Simulation summary

formula; space group; system; method; remark; result
AuIrLaSn2; P21/m; -; r²SCAN; -; "400–700 nm absorption cross section per volume of a sphere in water in the small-particle limit 20 μm²/μm³; 700–1350 nm absorption cross section per volume of a sphere in water in the small-particle limit 6.8 μm²/μm³"
Cd3MgS3Se; P3m1; (0001) in-plane biaxial strain of +2.4%; GGA-PBEsol; without LO-TO splitting; highest Γ-point phonon frequency 303 cm-1
tetragonal CuInS2(103)/tetragonal CuAlS2(103) junction; -; -; r²SCAN+rVV10; -; "work of separation 1.94 J/m2; minimum film–substrate interatomic distance 2.25 Å; dipole at the interface -0.58 eV"
CuZn11Ga17; Cm; -; r²SCAN; -; "average Bader charge of Cu -0.22 e; average Bader charge of Zn -0.01 e; average Bader charge of Ga 0.02 e"
Bi2BrO4Tb; P4/mmm; -; r²SCAN; -; "per-atom electron population of the occupied O(2p) states 5.0; occupied O 2p band centre relative to the VBM -2.38 eV; per-atom electron population of the occupied Br(4p) states 5.6; occupied Br 4p band centre relative to the VBM -1.70 eV"
BrFPd; R-3m; -; r²SCAN+rVV10; -; ΔEf -0.85 eV per atom
w-InN; -; holes; r²SCAN + spin-orbit coupling; The undoped crystal's own electrons and holes change the coefficient by 10 μV/K or more up to 10¹⁹ per cm³ at 300 K, up to 10²⁰ at 600 K and up to 10²⁰ at 900 K, and the second set's often at heavier doping and lower temperature too. Those values, of which some even have their sign reversed, hang on the gap, and on giving electrons and holes the same relaxation time. r2SCAN usually makes a gap too narrow. HSE06 gives these bands a gap of 0.68 eV; "900 K Seebeck coefficient when doped to 1e+18 carriers per cubic centimeter -81 μV K⁻¹; 900 K Seebeck coefficient when doped to 1e+19 carriers per cubic centimeter -52 μV K⁻¹; 900 K Seebeck coefficient when doped to 1e+20 carriers per cubic centimeter 221 μV K⁻¹; 900 K Seebeck coefficient when doped to 1e+21 carriers per cubic centimeter 182 μV K⁻¹"
PrTbO2Br2; P4mm; -; r²SCAN+rVV10 shifted to the HSE06 gap; -; "RI at 589 nm (polarization ⊥ c) 2.11; real part of the refractive index for E ∥ c at 589 nm 2.03"
As2La6STe3; C2/m; -; r²SCAN+rVV10; -; DOS(EF) (with SOC) 0.39 per eV per atom
RbFeOsO6; P312; -; r²SCAN+U; -; Fe spin moment magnitude (with SOC) 3.92 μB
Ge3O8Si; P3221; -; r²SCAN; -; "mean Ge on-site force constant 616 N/m; mean Si on-site force constant 740 N/m; mean O on-site force constant 340 N/m"
Ca2Cl2F5Rb3; I4/mmm; -; r²SCAN shifted to the HSE06 gap; -; "static refractive index n(0) 1.52; optical permittivity ε_opt 2.30; 589 nm refractive index 1.53; double refraction at long wavelengths 0.007; refractive-index anisotropy at 589 nm 0.008; νd 67"
Cu2RhTeO6; P-1; -; r²SCAN; -; "elastic stiffness constant C44 44.5 GPa; elastic stiffness constant C55 49.3 GPa; elastic stiffness constant C66 36.9 GPa; elastic stiffness constant C14 -0.9 GPa; elastic stiffness constant C15 1.0 GPa; elastic stiffness constant C16 -14.9 GPa"
AuCo3Hf2Zr6; C222; -; r²SCAN; -; DOS(EF) (with SOC) 1.02 per eV per atom
Y2RuZn; P4/mmm; -; r²SCAN; -; "mean Bader atomic volume of yttrium 15.9 Å³; mean Bader atomic volume of ruthenium 27.4 Å³; mean Bader atomic volume of zinc 25.6 Å³"
Ba2InLaO5; Cmc21; holes; r²SCAN + spin-orbit coupling; -; "900 K Seebeck coefficient when doped to 1e+18 carriers per cubic centimeter 804 μV K⁻¹; 900 K Seebeck coefficient when doped to 1e+19 carriers per cubic centimeter 606 μV K⁻¹; 900 K Seebeck coefficient when doped to 1e+20 carriers per cubic centimeter 408 μV K⁻¹; 900 K Seebeck coefficient when doped to 1e+21 carriers per cubic centimeter 213 μV K⁻¹"
L12 MnNi3; Pm-3m; -; r²SCAN; -; incompressibility 190 GPa
OPb; Fm-3m; -; PET-OMAD-S (machine-learned potential); -; "G_Hill 39.38 GPa; Hill-averaged Young's modulus 102.3 GPa; C11 161.5 GPa; C12 46.53 GPa; C44 30.44 GPa; Poisson's ratio νH in the Hill approximation 0.299"
MoRe3B4; P-6m2; -; r²SCAN; -; incompressibility 343 GPa
CdMg4S4Se; I-4m2; -; r²SCAN; -; average volume per atom 23.9 A^3/atom
CoIn12La4; Im-3m; -; r²SCAN; -; incompressibility 59 GPa
AuBa2Bi; Fm-3m; -; r²SCAN+rVV10; -; average volume per atom 35.5 A^3/atom
Ca3Pd2As4; C2/m; -; r²SCAN; -; average volume per atom 20.8 A^3/atom
tetragonal Ba2ZnN2(001)/tetragonal Cu2ZnSiTe4(001) interface; -; -; r²SCAN+rVV10 with HSE06 band edges; -; "ΔEv (film relative to the substrate) 0.533 eV; ΔEc (film relative to the substrate) 0.838 eV"